DFT results

## Ag₂SiS₃ (space group Cmc2₁)
r²SCAN results
vibrational entropy (50 K): 46.8 J/(mol K)
vibrational entropy (100 K): 93.0 J/(mol K)
vibrational entropy (200 K): 163.8 J/(mol K)
vibrational entropy (298 K): 214.2 J/(mol K)
vibrational entropy (600 K): 312.0 J/(mol K)
vibrational entropy (1000 K): 387.0 J/(mol K)

## delafossite AgCrO2 (space group R-3m)
r2SCAN+U results
vibrational entropy (50 K): 6.8 J/(mol K)
vibrational entropy (100 K): 21.6 J/(mol K)
vibrational entropy (200 K): 52.4 J/(mol K)
vibrational entropy (298 K): 79.6 J/(mol K)
vibrational entropy (600 K): 139.6 J/(mol K)
vibrational entropy (1000 K): 188.0 J/(mol K)

## Ho₂CoIn₈ (space group P4/mmm)
r²SCAN results
vibrational entropy (50 K): 74 J/(mol K)
vibrational entropy (100 K): 200 J/(mol K)
vibrational entropy (200 K): 368 J/(mol K)
vibrational entropy (298 K): 474 J/(mol K)
vibrational entropy (600 K): 663 J/(mol K)
vibrational entropy (1000 K): 803 J/(mol K)

## AgAuSe (space group P21)
r2SCAN+rVV10 results
vibrational entropy (50 K): 31.5 J/(mol K)
vibrational entropy (100 K): 66.6 J/(mol K)
vibrational entropy (200 K): 112.2 J/(mol K)
vibrational entropy (298 K): 140.7 J/(mol K)
vibrational entropy (600 K): 192.3 J/(mol K)
vibrational entropy (1000 K): 230.4 J/(mol K)